Calculated properties

rev-vdW-DF2 run on ScBN₂ (P6̄m2) finished: conventional cell volume = 122.2 Å³, number of atoms in the cell = 12
r²SCAN+rVV10 run on lead cyanamide (PbCN₂) (C2/m) finished: conventional cell volume (16 atoms) = 257.4 Å³
PBEsol run on niobium tungsten oxide NbWO₅ (Pmc2₁) finished: conventional cell volume (Z = 2) = 244.5 Å³
LDA run on intermetallic ScMgMo (P4/nmm) finished: conventional cell volume = 115.0 Å³, number of formula units Z = 2
MACE-MPA-0 (machine-learned potential) run on In₂NP (R3m) finished: conventional cell volume (hexagonal axes) = 247.7 Å³, number of atoms in the cell = 12
PET-OMAD-S (machine-learned potential) run on indium aluminum arsenide In₃AlAs₄ (Amm2) finished: conventional cell volume = 429.4 Å³, number of atoms in the cell = 16
r2SCAN run on intermetallic Ti₃Sn (Cmcm) finished: conventional cell volume = 288.3 Å³, number of atoms in the cell = 16
MACE-MPA-0 (machine-learned potential) run on intermetallic PtAl₃ (Pnma) finished: conventional cell volume = 263.6 Å³, number of atoms in the cell = 16
r²SCAN+rVV10 run on scandium manganese lead silicide Sc₂Mn₂PbSi (Imma) finished: conventional cell volume (24 atoms) = 464.8 Å³
PBEsol run on NiAs-type platinum monobismuthide finished: conventional cell volume (Z = 2) = 90.39 Å³, volume per atom = 22.60 Å³
r2SCAN run on tantalum nickel germanide Ta₂Ni₃Ge (P6₃/mmc) finished: conventional cell volume (12 atoms) = 157.4 Å³
PBEsol run on intermetallic W₂Mo₂Ni (P1) finished: conventional cell volume (5 atoms) = 73.43 Å³
r2SCAN run on Cs5LuNi4O10 (I-4) finished: conventional cell volume = 1502 Å³, number of atoms in the cell = 80, volume per atom = 18.77 Å³
WC run on silver indium selenide AgIn₅Se₈ (P4̄2m) finished: conventional cell volume (Z = 1) = 389.1 Å³
PET-OMAD-S (machine-learned potential) run on Pb₃SnSeTe₃ (P4/mmm) finished: conventional cell volume (Z = 1) = 253.3 Å³
AM05 run on GePtO₄ (P2/m) finished: conventional cell volume = 61.21 Å³, number of atoms in the cell = 6